- HgNpCl5 (P-1): r²SCAN+rVV10 average volume of mercury atoms by Bader partitioning 26.0 Å3, average volume of neptunium atoms by Bader partitioning 18.5 Å3, average volume of chlorine atoms by Bader partitioning 30.7 Å3
- Y2Sc2Ge2O (I4/mmm): r2SCAN bare conduction-electron plasma energy E_p 2.53 eV, minimum Drude plasma frequency over polarization directions 2.17 eV, position of the lowest plasmon resonance 14.84 eV, solar absorptance α_s (opaque) 56 %, daylight transmission at 10 nm thickness 29 %, width of the hyperbolic region 0.00 eV
- GaAl7N8 (Cm), Al vacancy, site 4b at 0.33 0.25 0.17: r²SCAN with HSE06 band edges (remark: further charges may be stable) ZPL energy for electron capture by the -2 charge state 2.02 eV, d_FC (electron capture, initial charge state -2) 0.70 eV, ⟨ħω⟩ (e⁻ capture, initial q = -2) 80 meV, lower bound on the HR factor for electron capture at charge -2 8.8, classical electron capture barrier ΔE_b (initial charge -2) 0.62 eV, peak photon energy emitted if electron capture by the -2 charge state is radiative 1.32 eV
- K3Ta2BiO9 (P-3m1), +2.25% biaxial strain in the (0001) plane: HISS calculated smallest direct gap 4.159 eV, strain-induced change in total energy 14.56 meV/atom, average in-plane stress (σ_xx + σ_yy)/2 (tensile > 0) 7.869 GPa
- Ba4Pd2CuZn (P-6m2): r²SCAN+rVV10 bulk modulus B 19 GPa
- RaEuHfZrO6 (F-43m): r2SCAN energy above the hull (EAH) 45 meV/atom, energy of cohesion 6.80 eV/atom, density ρ 8.44 g/cm3, ΔH_f (incl. SOC) -3.519 eV/atom
- In2VO5 (Pna21): r²SCAN+U elastic stiffness constant C44 86.9 GPa, elastic stiffness constant C55 85.9 GPa, elastic stiffness constant C66 81.7 GPa
- VPt12Al3 (P4/mmm): r2SCAN average volume of vanadium atoms by Bader partitioning 9.0 Å3, average volume of platinum atoms by Bader partitioning 17.6 Å3, average volume of aluminum atoms by Bader partitioning 5.2 Å3
- YIr2GaSi (P4/nmm): r2SCAN elastic stiffness constant C11 231 GPa, elastic stiffness constant C12 164 GPa, elastic stiffness constant C13 143 GPa, elastic stiffness constant C33 241 GPa, elastic stiffness constant C44 57.2 GPa, elastic stiffness constant C66 84.4 GPa
- PbRe2O8 (P31m): r2SCAN energy separation ΔE to the next valence band 0.01 eV
- ZnGa2S4 (P-42m): r2SCAN formation energy -0.88 eV/atom
- GeSiC (Imm2): r²SCAN+D3(BJ) formation energy 0.38 eV/atom